formula  space group  functional  result  measured
ScNpMoO6  P42nm  r2SCAN shifted to the HSE06 gap  refractive index at long wavelengths 2.55; electronic permittivity 6.49; refractive index at 589 nm 3.38; birefringence at long wavelengths 0.078; birefringence at 589 nm 0.139; onset of direct absorption at 1 per μm 1.95 eV  -
C2H13B11KNO  C2/m  r2SCAN+rVV10 shifted to the HSE06 gap  refractive index at long wavelengths 1.74; electronic permittivity 3.02; refractive index at 589 nm 1.76; birefringence at long wavelengths 0.078; birefringence at 589 nm 0.085; Abbe number 45  -
Co1 Mg1 Mn3 O8  C2/m  r2SCAN+U shifted to the HSE06 gap  refractive index at long wavelengths 2.12; electronic permittivity 4.49; refractive index at 589 nm 2.18; birefringence at long wavelengths 0.182; birefringence at 589 nm 0.216; Abbe number 24  -
MnRh2O4  Fd-3m  r2SCAN+U shifted to the HSE06 gap  refractive index at long wavelengths 2.47; electronic permittivity 6.10; refractive index at 589 nm 2.63; onset of direct absorption at 1 per μm 2.76 eV; computed onset above band gap 0.02 eV; onset of direct absorption at 10 per μm 3.04 eV  -
CuInI2Br2  P1  r2SCAN+rVV10 shifted to the HSE06 gap  refractive index at long wavelengths 2.10; electronic permittivity 4.41; refractive index at 589 nm 2.23; birefringence at long wavelengths 0.086; birefringence at 589 nm 0.119; onset of direct absorption at 1 per μm 2.55 eV  -
Cl8 Na1 Nb3  R-3m  r2SCAN shifted to the HSE06 gap  refractive index at long wavelengths 2.35; electronic permittivity 5.51; refractive index at 589 nm 2.11; birefringence at long wavelengths 0.573; birefringence at 589 nm 0.422; onset of direct absorption at 1 per μm 1.77 eV  -
At1 Ca2 Sb1  R-3m  r2SCAN+rVV10 shifted to the HSE06 gap  refractive index at long wavelengths 2.62; electronic permittivity 6.87; refractive index at 589 nm 3.27; birefringence at long wavelengths 0.029; birefringence at 589 nm 0.305; onset of direct absorption at 1 per μm 2.02 eV  -
P1 Rb1 Se4 Sr1  P21/m  r2SCAN+rVV10 shifted to the HSE06 gap  refractive index at long wavelengths 2.19; electronic permittivity 4.81; refractive index at 589 nm 2.31; birefringence at long wavelengths 0.071; birefringence at 589 nm 0.095; onset of direct absorption at 1 per μm 2.92 eV  -
CaBi2O4  R3m  r2SCAN shifted to the HSE06 gap  refractive index at long wavelengths 2.32; electronic permittivity 5.36; refractive index at 589 nm 2.46; birefringence at long wavelengths 0.014; birefringence at 589 nm 0.010; onset of direct absorption at 1 per μm 2.94 eV  -
La3 Na1 S7 Si1  P63  r2SCAN shifted to the HSE06 gap  refractive index at long wavelengths 2.43; electronic permittivity 5.89; refractive index at 589 nm 2.56; birefringence at long wavelengths 0.011; birefringence at 589 nm 0.012; Abbe number 14  -
As1 C1 Fe1 Li1 O7  P1  r2SCAN+U shifted to the HSE06 gap  refractive index at long wavelengths 2.01; electronic permittivity 4.05; refractive index at 589 nm 2.64; birefringence at long wavelengths 0.579; birefringence at 589 nm 1.799; onset of direct absorption at 1 per μm 1.47 eV  -
Ac1 Ba1 Np1 O6  P-31c  r2SCAN shifted to the HSE06 gap  refractive index at long wavelengths 1.98; electronic permittivity 3.91; refractive index at 589 nm 2.04; birefringence at long wavelengths 0.141; birefringence at 589 nm 0.154; Abbe number 21  -
Ge1 O5 Sc2  C2/c  r2SCAN shifted to the HSE06 gap  refractive index at long wavelengths 1.85; electronic permittivity 3.42; refractive index at 589 nm 1.88; birefringence at long wavelengths 0.020; birefringence at 589 nm 0.020; Abbe number 45  -
Na4 Sc3 Se8 Tm1  R-3m  r2SCAN shifted to the HSE06 gap  refractive index at long wavelengths 2.45; electronic permittivity 6.01; refractive index at 589 nm 2.66; birefringence at long wavelengths 0.183; birefringence at 589 nm 0.281; onset of direct absorption at 1 per μm 3.02 eV  -
Hf1 P2 S8  P-4n2  r2SCAN+rVV10 shifted to the HSE06 gap  refractive index at long wavelengths 2.31; electronic permittivity 5.33; refractive index at 589 nm 2.44; birefringence at long wavelengths 0.119; birefringence at 589 nm 0.150; onset of direct absorption at 1 per μm 2.94 eV  -
spinel cadmium ferrite  -  r2SCAN+U shifted to the HSE06 gap  refractive index at long wavelengths 2.17; electronic permittivity 4.72; refractive index at 589 nm 2.28; Abbe number 14; onset of direct absorption at 1 per μm 3.47 eV; computed onset above band gap 0.08 eV  refractive index = 2.39 (at 589 nm)
BaErFe4O7  C2  r2SCAN+U shifted to the HSE06 gap  refractive index at long wavelengths 2.14; electronic permittivity 4.59; refractive index at 589 nm 2.67; birefringence at long wavelengths 0.282; birefringence at 589 nm 1.506; onset of direct absorption at 1 per μm 2.05 eV  -
Ag3 As1 Mo3 O13  P-1  r2SCAN shifted to the HSE06 gap  refractive index at long wavelengths 2.26; electronic permittivity 5.10; refractive index at 589 nm 2.39; birefringence at long wavelengths 0.129; birefringence at 589 nm 0.166; Abbe number 11  -
Cl2 Ir1 P1  P3m1  r2SCAN shifted to the HSE06 gap + spin-orbit coupling  refractive index at long wavelengths 2.54; electronic permittivity 6.46; refractive index at 589 nm 2.69; birefringence at long wavelengths 0.170; birefringence at 589 nm 0.243; Abbe number 13  -
Mn1 Ni2 O6 Sb1  P1  r2SCAN+U shifted to the HSE06 gap  refractive index at long wavelengths 2.15; electronic permittivity 4.61; refractive index at 589 nm 2.26; birefringence at long wavelengths 0.160; birefringence at 589 nm 0.202; onset of direct absorption at 1 per μm 2.55 eV  -
C15H13ClO4  P-1  r2SCAN+rVV10 shifted to the HSE06 gap  refractive index at long wavelengths 1.81; electronic permittivity 3.26; refractive index at 589 nm 1.88; birefringence at long wavelengths 0.435; birefringence at 589 nm 0.561; Abbe number 12  -
C6H8N4O2  P21/c  r2SCAN+rVV10 shifted to the HSE06 gap  refractive index at long wavelengths 2.38; electronic permittivity 5.66; birefringence at long wavelengths 0.859; birefringence at 589 nm 3.111; onset of direct absorption at 1 per μm 1.23 eV; computed onset above band gap 0.04 eV  -
Co1 Ga1 Na2 O4  R-3m  r2SCAN+U shifted to the HSE06 gap  refractive index at long wavelengths 1.95; electronic permittivity 3.81; refractive index at 589 nm 2.00; birefringence at long wavelengths 0.168; birefringence at 589 nm 0.192; Abbe number 24  -
SrCu(SeO4)2  P-1  r2SCAN shifted to the HSE06 gap  refractive index at long wavelengths 1.76; electronic permittivity 3.11; refractive index at 589 nm 1.78; birefringence at long wavelengths 0.079; birefringence at 589 nm 0.086; Abbe number 53  -
Eu2(C2O4)(HPO3)2·4H2O  P-1  r2SCAN shifted to the HSE06 gap  refractive index at long wavelengths 1.60; electronic permittivity 2.57; refractive index at 589 nm 1.64; birefringence at long wavelengths 0.105; birefringence at 589 nm 0.119; Abbe number 21  -
F6 Pd1 Ra1 Sr1  Aea2  r2SCAN shifted to the HSE06 gap  refractive index at long wavelengths 1.56; electronic permittivity 2.43; refractive index at 589 nm 1.57; birefringence at long wavelengths 0.031; birefringence at 589 nm 0.034; Abbe number 63  -
BaSO3  Pm  r2SCAN shifted to the HSE06 gap  refractive index at long wavelengths 1.73; electronic permittivity 3.01; refractive index at 589 nm 1.76; birefringence at long wavelengths 0.049; birefringence at 589 nm 0.052; Abbe number 51  -
Ag1 Cu4 Pa1  F-43m  r2SCAN shifted to the HSE06 gap + spin-orbit coupling  refractive index at long wavelengths 6.08; electronic permittivity 36.9; refractive index at 589 nm 4.07; onset of direct absorption at 1 per μm 0.61 eV; computed onset above band gap 0.25 eV; onset of direct absorption at 10 per μm 0.81 eV  -
Ba1 F6 Nb1  R-3m  r2SCAN shifted to the HSE06 gap  refractive index at long wavelengths 1.39; electronic permittivity 1.94; refractive index at 589 nm 1.42; birefringence at long wavelengths 0.010; birefringence at 589 nm 0.019; onset of direct absorption at 1 per μm 2.37 eV  -
As2 H3 O8 Rb3  P1  r2SCAN shifted to the HSE06 gap  refractive index at long wavelengths 1.59; electronic permittivity 2.52; refractive index at 589 nm 1.60; birefringence at long wavelengths 0.060; birefringence at 589 nm 0.062; Abbe number 60  -
C8H14CaCl2N6O4  P-1  r2SCAN+rVV10 shifted to the HSE06 gap  refractive index at long wavelengths 1.69; electronic permittivity 2.84; refractive index at 589 nm 1.72; birefringence at long wavelengths 0.276; birefringence at 589 nm 0.308; Abbe number 28  -
MnSiF6  R-3  r2SCAN+U shifted to the HSE06 gap  refractive index at long wavelengths 1.41; electronic permittivity 1.99; refractive index at 589 nm 1.42; birefringence at long wavelengths 0.001; birefringence at 589 nm 0.001; Abbe number 110  -